First-principles data

Within PBEsol, hexagonal PdLaAs in P6̄m2 is found to have a lowest Γ-point phonon frequency excluding acoustic modes (imaginary reported as negative) of 32.59 cm^-1.

CuC4N10H10Cl2 in P-1 was studied in r²SCAN+rVV10, where its electron density-of-states effective mass equals 10 m_0, its effective density of states in the conduction band at 300 K equals 8.3e+20 cm⁻³, its splitting between the lowest CB and the next like-spin CB equals 1.92 eV, its energy separation to the opposite-spin conduction band minimum equals 1.98 eV, its effective hole mass equals 5.8 m_0 and its DOS effective mass m*_DOS (holes) equals 4.2 m_0.

YPdSn3 in I4mm was studied in r²SCAN, where its CIELAB lightness L* equals 84, its a* equals -1, its b* coordinate in CIELAB colour space equals 2 and its colour coordinate C* (CIELAB) equals 2.

Within r²SCAN+rVV10, the hexagonal NbN (101̄1)/hexagonal PbI₂ (0001) [4H polytype] interface (remark: this method failed a lab check: work of separation) is found to have a work of separation (WoS) of 1.39 J/m2.